Computed values

At the PET-OMat-S (machine-learned potential) level, Sc8Ag4Zn3Cd [Fmm2] shows a unit-cell volume of 1282 Å³ and a number of atoms in the cell of 64.
At the DFT-PBEsol level, HfAu4Ga [Cmmm] shows a volume of the conventional unit cell (Z = 2) of 207.4 Å³ and a volume per atom of 17.28 Å³.
At the DFT-r2SCAN level, TaRh2 [Immm] shows a conventional cell volume of 90.82 Å³ and a number of atoms in the cell of 6.
According to PBE+D3(BJ), Au4AsF [P-43m] has a cell volume V (6 atoms) of 145.2 Å³ and a volume per atom of 24.21 Å³.
At the HSE12s level, InAuCu2Sn8 [I4/mmm] shows a volume of the conventional unit cell (Z = 2) of 605.4 Å³.
At the r²SCAN+rVV10 level, Ho5Pt2Bi [I4/mcm] shows a unit cell volume of 801.6 Å³ and a number of atoms in the cell of 32.
According to SevenNet-0 (machine-learned potential), Zn3CdGe4As6Sb2 [P1] has a unit cell volume (16 atoms) of 407.6 Å³ and a volume per atom of 25.47 Å³.
At the GFN1-xTB (tight binding) level, GaAlInP3 [P1] shows a volume of the conventional unit cell (Z = 4) of 554.9 Å³ and a volume per atom of 23.12 Å³.
At the PET-OMat-S (machine-learned potential) level, Pb5Zn3S7Se [P3m1] shows a unit-cell volume (16 atoms) of 467.0 Å³.
At the rev-vdW-DF2 level, BiAs5Se6Te3 [P3m1] shows a volume of the unit cell (15 atoms) of 382.9 Å³.
According to DFT-r2SCAN, CaMo3P [P-6m2] has a volume of the unit cell of 854.5 Å³ and a number of atoms in the cell of 45.
At the r²SCAN+rVV10 level, TaW6Mo [P4/mmm] shows a cell volume V of 127.7 Å³ and a number of atoms in the cell of 8.
At the r²SCAN+rVV10 level, SrSn2As2 [R-3m] shows a conventional cell volume (hexagonal axes) of 412.7 Å³, a number of formula units Z of 3 and a volume per atom of 27.51 Å³.
At the PET-OMAD-S (machine-learned potential) level, InAl2NAs2 [P3m1] shows a conventional cell volume (Z = 1) of 120.5 Å³ and a volume per atom of 20.09 Å³.
At the revPBE level, Hf3ZrO8 [I-42m] shows a volume of the unit cell of 278.8 Å³, a number of formula units Z of 2 and a volume per atom of 11.62 Å³.
At the DFT-HSE06 level, Cu2HgSiTe2Se2 [C2] shows a cell volume of 406.7 Å³ and a number of formula units Z of 2.
According to DFT-PBEsol, Pd2BiSn [P-6m2] has a unit cell volume of 83.55 Å³ and a number of formula units Z of 1.
At the DFT-HSE06 level, ScIn3Bi2O4 [Amm2] shows a unit-cell volume (20 atoms) of 375.9 Å³.
At the r²SCAN+U+rVV10 level, KLiFe2I8 [C2/m] shows a conventional cell volume (24 atoms) of 962.6 Å³.
At the r²SCAN+rVV10 level, Y4Bi2Sb [I-42d] shows a unit cell volume (Z = 4) of 805.6 Å³.
At the DFT-r2SCAN level, Mn2Os3Si [I4/mmm] shows a conventional cell volume (Z = 4) of 314.2 Å³.
According to DFT-PBEsol, BaPtGa [P6_3/mmc] has a conventional cell volume (6 atoms) of 153.7 Å³ and a volume per atom of 25.62 Å³.
According to MACE-MPA-0 (machine-learned potential), ZrNiSi [P-62m] has a cell volume V of 136.1 Å³ and a number of formula units Z of 3.
According to DFT (LDA), W2Sn2SSe7 [P3m1] has a cell volume of 253.7 Å³ and a number of formula units Z of 1.